First-principles data

Calculations on the (11-1) surface of LiSr10Au3O15 (space group Cm) with r2SCAN+rVV10 yield an E_surf of 0.88 J/m^2.